amorphous (Al2O3)0.622(SiO2)0.319(P2O5)0.059 by r2SCAN with HSE06's shift (remark: a learned potential made the glass) → theoretical E_Tauc 5.949 eV, refractive index (633 nm) 1.621
(11-20) TiAlSiN surface [No. 186], film 7.1 angstroms in thickness by GGA-PBEsol (remark: doubtful: the cells may differ in a second way, such as a distortion that only some of them made, so their differences needn't come from the stated change) → surface energy per unit area 0.96 J/m²
niobium monosulfide (NbS) [No. 129] by LDA (VWN) → D(E) averaged from about 0.2 eV below to about 0.2 eV above E_F 0.732 states/eV per atom
Fm-3m NaCl(110) on Pnma LaGaO3(100) by r2SCAN+rVV10 with HSE06 band edges → valence band lineup (NaCl measured from LaGaO3) -0.396 eV, conduction band lineup (NaCl measured from LaGaO3) 0.786 eV